First-principles data

formula	symmetry	case	theory	remark	result
Mg2Ni4C	I41/amd	(001) surface, 16.8 Å film	BLYP	-	work function 3.07 eV
CsO4OsRb	I-4	-	DFT-HSE06	-	lowest optical phonon at the zone centre (negative if imaginary) 53.06 cm⁻¹
Ca2PdPt	Fm-3m	-	DFT-r2SCAN	-	reflectance (450 nm) 56 %; reflectance (550 nm) 69 %; reflectance (633 nm) 73 %; reflectance (650 nm) 74 %
Cs3H9Rh2	P63/mmc	-	DFT-r2SCAN	-	formation energy -0.35 eV per atom
Ba2Bi4In2Y	C2/m	-	r2SCAN+rVV10	-	elastic constant (C46) 4.1 GPa
Al5W	P6322	-	DFT-r2SCAN	-	absorption of a small sphere in water (400 to 700 nm) 7.1 μm²/μm³; absorption of a small sphere in water (700 to 1350 nm) 2.9 μm²/μm³
InAl7N8	Cm	Al vacancy, site 2a at 0.09 0 0.67	DFT-HSE06	-	zero phonon line (electron capture at charge -2) 1.97 eV; relaxation energy (electron capture at charge -2) 0.73 eV; mean phonon energy (electron capture at charge -2) 71 meV; lower bound on the Huang Rhys factor (electron capture at charge -2) 10.2; classical barrier to nonradiative capture (electron capture at charge -2) 0.53 eV; emission peak if radiative (electron capture at charge -2) 1.25 eV
a-As45Ge19Se36	-	-	r2SCAN with HSE06's shift	a learned potential made the glass; this method failed a lab check: Tauc gap, between like materials	computed Tauc gap 1.267 eV
Cu4RbSe3	P4/mmm	-	r2SCAN+rVV10	-	magnetic moment 0.00 μB per atom
Th(C2O4)2·4H2O	C2/c	-	r2SCAN+rVV10	-	bulk over shear modulus 2.63; longitudinal sound speed 4.10 km/s; transverse sound speed 2.06 km/s; mean sound speed 2.31 km/s; Debye temperature 318 K; minimum lattice thermal conductivity 0.98 W/(m K)
Ga3InSSe3	Pm	-	r2SCAN+D4	-	hole mass (harmonic mean over directions) 0.322 m_e
CsAg2TaS4	Ama2	-	r2SCAN+rVV10	-	field gradient Vzz (Cs) -4.55 ×10²¹ V/m²; field gradient's asymmetry (Cs) 0.44; quadrupole coupling size (Cs) 0.377 MHz; highest NQR line (Cs) 0.079 MHz; field gradient Vzz (Ta) -3.46 ×10²¹ V/m²; field gradient's asymmetry (Ta) 0.26